{"compound": "SrRh2B2", "space_group": "I4/mmm", "method": "r2SCAN", "cell volume V (10 atoms) [Å³]": 160.2}
{"compound": "ordered Na0.5Li0.5Ca2SbO", "space_group": "P-4m2", "method": "r²SCAN+rVV10", "cell volume V (10 atoms) [Å³]": 217.4}
{"compound": "CdZnIn4O8", "space_group": "R3m", "method": "PBEsol", "cell volume V (hexagonal axes) [Å³]": 555.6, "number of formula units Z": 3}
{"compound": "RaSnH6", "space_group": "R-3", "method": "r2SCAN", "cell volume V (hexagonal axes) [Å³]": 326.4, "number of formula units Z": 3, "volume per atom [Å³]": 13.60}
{"compound": "InCu7O4", "space_group": "C2/m", "method": "PBE", "cell volume V [Å³]": 356.6, "number of atoms in the cell": 24}
{"compound": "Hg4S2SeTe", "space_group": "Amm2", "method": "r2SCAN", "cell volume V [Å³]": 468.7, "number of formula units Z": 2}
{"compound": "ZrNbGe", "space_group": "I4/mmm", "method": "r2SCAN", "cell volume V [Å³]": 223.4, "number of formula units Z": 4}
{"compound": "ordered Mg0.5Zn0.5O", "space_group": "P-6m2", "method": "rigid-ion Morse (force field)", "cell volume V (4 atoms) [Å³]": 44.06}